Calculated properties

## Cs3FeI5 (space group Pma2, #28)
r²SCAN+U+rVV10 results
remark: the magnetic order is undecided
magnetic moment: 2.00 μB/formula unit